Task: estimate the r2SCAN meta-GGA result for Zr3Al4C6 [R-3m].
Answer: thermal expansion at 300 K (a) 4.9 ppm/K, thermal expansion at 300 K (b) 4.9 ppm/K and thermal expansion at 300 K (c) 7.8 ppm/K

Q: What does r²SCAN+U give for Ca3Mo2O7 [Cc]?
A: The thermal expansion at 300 K (a) is 11.9 ppm/K, the thermal expansion at 300 K (b) is 13.8 ppm/K and the thermal expansion at 300 K (c) is -2.9 ppm/K.